According to DFT (r2SCAN), LiMgPtSn (space group F-43m) has a density of 8.59 g/cm^3, a cohesive energy (E_coh) of 3.77 eV per atom and an electronic DOS g(EF) of 0.26 per eV per atom. At the DFT (PBEsol) level, rhombohedral CaLuPd6Ge (space group R3m, rhombohedral) shows a net magnetic moment μ of 0.00 μB per atom. At the DFT (r2SCAN) level, tetragonal CdSiN2 (space group I-42d, tetragonal) shows a ΔHf of -0.73 eV per atom. At the PBE+D3(BJ) level, a 2D sheet of rhombohedral TaAsBr (space group R3m, rhombohedral) (2 monolayers) shows a cleavage energy Ecl of 0.65 J m-2. According to r2SCAN+rVV10, monoclinic BeC2N3Te (space group C2/m, monoclinic) has a ΔHf of 0.06 eV per atom. At the a learned potential, at 300 K with vibrations, on a structure that the potential relaxed and DFT didn't level, LaRh5Pd2In9 (space group Amm2) shows a volume at 300 K from a machine-learned potential including vibrational effects of 18.90 Å³ per atom. At the r2SCAN+rVV10 level, monoclinic Ba2CuO2Cl2 (space group P2_1/m, monoclinic) shows a mean atomic volume of 22.1 Å³ per atom. At the hybrid DFT (HSE06) level, ZnAl2TiN4 (space group R3m) shows a ΔHf of -1.20 eV per atom. At the HSEsol level, La3SbSe3 (space group R3c) shows a net magnetic moment μ of 0.00 μB per atom. According to PBEsol+D3, rock-salt SrO (space group Fm-3m) (+1% biaxial strain in the (111) plane) has a me* of 0.49 m_0. Experimentally, unstrained SrO (Fm-3m) has an electron mass of 0.77 m_e (polaron, Hall mobility). According to DFT (r2SCAN), orthorhombic vanadium monoxide (VO) (space group Amm2, orthorhombic) has a density of 5.71 g/cm^3 and a cohesive energy (E_coh) of 5.96 eV per atom. When VO (Fm-3m) is measured, the density is 5.758 g/cm³ and the cohesive energy is 1195 kJ/mol (heats of formation). At the DFT (r2SCAN) level, triclinic titanium trichloride (TiCl3) (space group P-1, triclinic) (bands: r2scan) shows a bandwidth W of the frontier d states of 0.89 eV, a dominant hopping parameter t for the frontier d bands of 0.253 eV and a spread in frontier d-orbital energies εd of 0.11 eV.